DFT results

| formula | symmetry | method | remark | total magnetic moment [μB/formula unit] |
|---|---|---|---|---|
| Ba16WTe7O40 | P-1 | r2SCANh | - | 0.00 |
| NaSb4F13 | P1 | r2SCAN+D3 | - | 0.00 |
| Sr2SiO4 | I4/mmm | r2SCAN+rVV10 | - | 0.00 |
| TiGe₂O₆ | No. 162 | DFT (r2SCAN) | - | 0.00 |
| rhombohedral perovskite BiAlO₃ | - | DFT (r2SCAN) | - | 0.00 |
| TiSeCl | No. 59 | rev-vdW-DF2 | - | 0.00 |
| Rb₂NaAmI₆ | No. 166 | r2SCAN+rVV10 | - | 6.0 |
| ScCoC | No. 131 | DFT (r2SCAN) | - | 0.00 |
| Ni₃Fe₃Cu₂ | No. 65 | AM05 | another spin order may be lower | 9.92 |
| AlNi6Ga | P4/mmm | DFT (LDA) | - | 1.09 |
| Co₈B₃C | No. 89 | HISS | doubtful: the cell isn't fully relaxed; another spin order may be lower | 12.82 |
| LiYbSb | P-62m | DFT (r2SCAN) | - | 0.00 |
| KCdAsO₄ | No. 148 | DFT (r2SCAN) | - | 0.00 |
| Na3Cu3As2S6 | I-43m | hybrid DFT (HSE06) | - | 0.00 |
| Co₂BeGe₂ | No. 62 | DFT (r2SCAN) | - | 0.00 |
| K₂Pd₂Ge | No. 139 | r2SCAN+rVV10 | - | 0.00 |